DFT results

r2SCAN gives the lanthanum rhodium silicide LaRh<sub>2</sub>Si<sub>2</sub> (P4/nmm) an interband ε2 (0.5 eV) of 52, an interband ε2 (0.75 eV) of 55, an interband ε2 (1 eV) of 45, an interband ε2 (1.25 eV) of 27, an interband ε2 (1.5 eV) of 15 and an interband ε2 (2 eV) of 13.
r2SCAN+rVV10 gives CaLa<sub>2</sub>SbN (P4/mmm) an interband ε2 (0.5 eV) of 27, an interband ε2 (0.75 eV) of 21, an interband ε2 (1 eV) of 11, an interband ε2 (1.25 eV) of 9.1, an interband ε2 (1.5 eV) of 6.0 and an interband ε2 (2 eV) of 2.2.
r2SCAN gives ZrIn intermetallic (I4<sub>1</sub>/amd) an interband ε2 (3 eV) of 14 and an interband ε2 (5 eV) of 9.4.
r2SCAN gives the lanthanum nickel antimonide LaNiSb<sub>2</sub> (I4/mmm) an interband ε2 (3 eV) of 10 and an interband ε2 (5 eV) of 11.
r2SCAN+rVV10 predicts that the barium lanthanum nickel antimonide BaLaNi<sub>2</sub>Sb<sub>2</sub> (P-3m1) has an interband ε2 (0.5 eV) of 35, an interband ε2 (0.75 eV) of 14, an interband ε2 (1 eV) of 21, an interband ε2 (1.25 eV) of 14, an interband ε2 (1.5 eV) of 15 and an interband ε2 (2 eV) of 9.6.
r2SCAN+rVV10 predicts that SrPt2Bi2 (P21/m) has an interband ε2 (3 eV) of 12 and an interband ε2 (5 eV) of 7.5.
r2SCAN gives Ti3Ni2Si4 (C2/m) an interband ε2 (0.5 eV) of 60, an interband ε2 (0.75 eV) of 42, an interband ε2 (1 eV) of 33, an interband ε2 (1.25 eV) of 29, an interband ε2 (1.5 eV) of 24 and an interband ε2 (2 eV) of 18.
r2SCAN gives Ta7Nb2Pd (P-1) an interband ε2 (0.5 eV) of 142, an interband ε2 (0.75 eV) of 83, an interband ε2 (1 eV) of 49, an interband ε2 (1.25 eV) of 35, an interband ε2 (1.5 eV) of 27 and an interband ε2 (2 eV) of 18.